Compound  Space group  System  experiment  Theory  Remark  Result
Cs3KFeSe3  P31c  -  -  r2SCAN+rVV10  -  magnetic moment 0.00 μB per atom
magnesium metasilicate  C2/m  -  -  r²SCAN  -  direction-averaged hole mass mh (harmonic mean) 2.453 m₀
SmCo2B2  I4/mmm  -  -  PBEsol, harmonic  -  ω_max (PBEsol phonons) 633 cm-1; GGA-PBEsol frequency of the leading phonon instability (negative, 0 if absent) 0 cm-1; minimum PBEsol ω_opt at Γ (< 0 if imaginary) 139 cm-1
γ-TiCu  -  -  -  PW91  -  electronic density of states near the Fermi level (within about 0.2 eV) 0.597 states/eV per atom; average Fermi velocity 3.783 10⁵ m/s
TaNiPt  Pbcm  temperature: 1600  -  PET-MAD, by heating in classical dynamics  -  first structural phase transition temperature (change in average-structure symmetry, MD with a universal MLIP) 150 K
K2AuSb  Cmcm  -  -  derived from G0W0@r2SCAN  -  calculated absolute deviation of the G₀W₀ quasiparticle gap from 2.3 eV 0.43 eV
potassium hexafluororuthenate(V)  R-3m  -  -  PBEsol  -  calculated VBM–CBM gap 1.09 eV
PtAgCu2  I-4m2  -  -  r²SCAN  -  electronic density of states near the Fermi level (within about 0.2 eV) 0.317 states/eV per atom; average Fermi velocity 8.474 10⁵ m/s; G_Hill 32.14 GPa; VRH-averaged elastic modulus E 90.57 GPa; C11 180.2 GPa; C12 166.3 GPa
Li3Ti4O9  Cm  -  -  r²SCAN  the magnetic order is undecided  magnetic moment 0.06 μB per atom
Pb4SCl6  Imm2  -  -  a fit to the RPA's screening (on r2SCAN's bands)  -  range-separation parameter μ 1.23 Å⁻¹
Gd2YH4  I4/mmm  -  -  r²SCAN  -  calculated density 6.31 g/cm3; energy relative to competing phases 42 meV per atom; cohesive energy per atom 3.69 eV per atom; electronic density of states at the Fermi level N(EF) 0.32 per eV per atom
C1b MnNiSb  -  transition: Curie  Curie-Weiss temperature = 910 K  PBE linear response  -  Curie-Weiss temperature from linear response 1221 K
CsAgNiF6  Imma  -  -  r2SCAN+U  -  enthalpy of formation -2.04 eV per atom
BaMgBeP2  P3m1  -  -  HSE06  -  calculated minimum direct band gap 2.28 eV
Zn2STe  P-4m2  -  -  TASK  -  electron band mass 0.23 m₀
TiTaRu2  P4/mmm  -  -  LDA  -  electronic density of states near the Fermi level (within about 0.2 eV) 0.773 states/eV per atom; average Fermi velocity 3.317 10⁵ m/s